DFT results

monoclinic hafnium(IV) oxide, (Zr_Hf–V_O) defect complex
functional: PBE0
binding energy of the complex (Zr_Hf⁰ + V_O⁺² ⇌ (Zr_Hf-V_O)⁺², energy cost of separating the pair): 0.02 eV
binding energy of the complex (Zr_Hf⁰ + V_O⁺¹ ⇌ (Zr_Hf-V_O)⁺¹, energy cost of separating the pair): 0.07 eV
binding energy of the complex (Zr_Hf⁰ + V_O⁰ ⇌ (Zr_Hf-V_O)⁰, energy cost of separating the pair): 0.07 eV
binding energy of the complex (Zr_Hf⁰ + V_O⁻¹ ⇌ (Zr_Hf-V_O)⁻¹, energy cost of separating the pair): 0.24 eV
binding energy of the complex (Zr_Hf⁻¹ + V_O⁻¹ ⇌ (Zr_Hf-V_O)⁻², energy cost of separating the pair): 0.25 eV